Calculated properties

Compound	Space group	Theory	Result
MnPuCl₅	C2/c	r²SCAN+U+rVV10	site moments (Mn) 4.35 μB; site moments (Pu) 4.73 μB
SrCuCrTe₃	Cmcm	r²SCAN+rVV10	site moments (Cu) -0.05 μB; site moments (Cr) 3.36 μB
PuMgAsN	R-3m	r2SCAN meta-GGA	site moments (Pu) 3.74 μB; site moments (As) -0.09 μB; site moments (N) -0.34 μB
Rb₃Tl₂US₆	C2/m	r²SCAN+rVV10	site moments (Tl) 0.07 μB; site moments (U) 0.49 μB
Cs₂RbGdF₆	Fm-3m	r2SCAN meta-GGA	site moments (Gd) 6.83 μB
Sr₃CrV₂O₉	P-3m1	r²SCAN+U	site moments (Cr) 2.28 μB; site moments (V) -0.40 μB
Co₂Ni₂Pt₅	C2/m	r2SCAN meta-GGA	site moments (Co) 2.22 μB; site moments (Ni) 0.95 μB
CuCr₄S₈	F-43m	r2SCAN meta-GGA	site moments (Cu) -0.23 μB; site moments (Cr) 2.52 μB
La₂Fe₃Al₉	C2/c	r2SCAN meta-GGA	site moments (La) -0.03 μB
Li₄GeRuO₆	C2	r2SCAN meta-GGA	site moments (Ru) 1.16 μB
Ti₆MoCo₅	Cmmm	r2SCAN meta-GGA	site moments (Mo) 0.06 μB
FeIrPt2	Cmmm	r2SCAN meta-GGA	site moments (Fe) 3.41 μB; site moments (Ir) 0.40 μB; site moments (Pt) 0.32 μB